{"compound": "Pt4TeS3", "space_group": "Pm", "method": "r²SCAN+rVV10", "lowest q = 0 optical phonon frequency ν_opt (minus sign if imaginary) [1/cm]": 39.73}
{"compound": "ZnGeN2", "space_group": "I-42d", "method": "hybrid DFT (HSE06)", "lowest q = 0 optical phonon frequency ν_opt (minus sign if imaginary) [1/cm]": 175.4}